First-principles data

r²SCAN+U predicts that BaLuCuFeO5 (space group P4mm) has a net magnetic moment of 0.00 μB per atom.

DFT-r2SCAN predicts that monocalcium aluminate (space group P2_1) has a net magnetic moment of 0.00 μB per atom.

rev-vdW-DF2 gives HfVSe3Te (space group Pm) (AFM stacking of FM (001) layers) a net magnetic moment of 0.04 μB per atom.

DFT-r2SCAN gives Rb4IO5 (space group I4) a net magnetic moment of 0.00 μB per atom.